When Al1 S6 Y3 (Cmc2_1) is calculated with r2SCAN meta-GGA, the elastic constant C11 is 141 GPa, the elastic constant C12 is 37.7 GPa, the elastic constant C13 is 44.7 GPa, the elastic constant C22 is 115 GPa, the elastic constant C23 is 36.1 GPa and the elastic constant C33 is 143 GPa.
We ran r²SCAN+rVV10 on Cs3Ce3PaSe8 (R-3m) and found that its energy above the ground-state hull is 11 meV atom⁻¹, its cohesive energy is 4.87 eV/atom and its volumetric mass density is 5.06 g/cm³.